Task: estimate the BEEF-vdW, on RPBE's structures result for the (100) surface of Sn2Ir3O10 [Cmmm] (slab: large).
Answer: adsorption energy ΔE_O calculated with the BEEF-vdW functional 2.91 eV, ΔE_OOH* (BEEF-vdW) 3.52 eV and BEEF-vdW adsorption energy difference E_ads(O) − E_ads(OOH) -0.61 eV